Compound, Symmetry, System, Theory, Result, observed
Fe2VS3, P21/m, -, r²SCAN+rVV10, stiffness coefficient c11 42.6 GPa; stiffness coefficient c12 17.8 GPa; stiffness coefficient c13 30.7 GPa; stiffness coefficient c22 116 GPa; stiffness coefficient c23 25.4 GPa; stiffness coefficient c33 90.9 GPa, -
gamma′-vanadium pentoxide, -, -, r2SCAN, shear modulus 21.2 GPa; Young's modulus 51.4 GPa; Poisson's ratio 0.21; density 3.13 g/cm^3; K 19.9 GPa; universal anisotropy factor AU 3.8, "V2O5 (Pmmn): density 3.357 g/cm³, bulk modulus 50 GPa"
CS2, P42/mnm, at 2 GPa, HSE06+BSE, ground-state direct-exciton binding energy 1.330 eV; E_opt (first bright exciton) 2.135 eV, -
NiIrPt, P4/nmm, -, r2SCAN, E_f -0.03 eV atom⁻¹, -
Y3P2Te, P-3m1, -, r2SCAN, bulk elastic modulus 81 GPa, -
Mg6Pd5As, Immm, -, r2SCAN, stiffness coefficient c11 149 GPa; stiffness coefficient c12 92.8 GPa; stiffness coefficient c13 48.6 GPa; stiffness coefficient c22 106 GPa; stiffness coefficient c23 84.5 GPa; stiffness coefficient c33 150 GPa, -
C13H11F6N4P, P21/m, -, r²SCAN+rVV10, distance to the convex hull 213 meV atom⁻¹; cohesive energy of the solid 4.99 eV atom⁻¹; density 1.83 g/cm^3, -
Zr2Fe5B4, Fmmm, -, r2SCAN, "ħω_p 2.91 eV; √⟨v_F²⟩ 2.89 ×10⁵ m/s; product of resistivity and mean free path 17.6 ×10⁻¹⁶ Ω m²; ħω_p,min 2.63 eV; largest principal plasma frequency 3.19 eV; product of bulk resistivity and mean free path (ρ0λ) along the optimal axis 15.3 ×10⁻¹⁶ Ω m²", -